First-principles data

According to HSE06, NdAlGe2 (P-3m1) has a conventional cell volume of 183.8 Å³ and a number of atoms in the cell of 8.

According to SevenNet-l3i5 (machine-learned potential), cubic Mn₈Ru₄SiGe₃ (No. 215) has a cell volume of 203.2 Å³ and a number of formula units Z of 1.

According to r2SCAN+D3(BJ), monoclinic PtAgBr₆ (No. 12) has a unit-cell volume of 463.1 Å³, a number of formula units Z of 2 and a volume per atom of 28.94 Å³.

At the rev-vdW-DF2 level, monoclinic W₂Te₃S (No. 8) shows a unit cell volume of 581.2 Å³ and a number of atoms in the cell of 24.

At the PBE level, cubic cobalt rhodite (No. 227) shows a unit-cell volume (Z = 8) of 626.6 Å³.

According to SevenNet-l3i5 (machine-learned potential), CaCO3 (Pnma) has a cell volume (Z = 4) of 258.1 Å³.

At the PBEsol level, hexagonal TaNbN₂ (No. 187) shows a unit cell volume of 42.61 Å³ and a number of atoms in the cell of 4.

According to r2SCAN, monoclinic CrAu₄ (No. 12) has a unit cell volume (10 atoms) of 170.8 Å³ and a volume per atom of 17.08 Å³.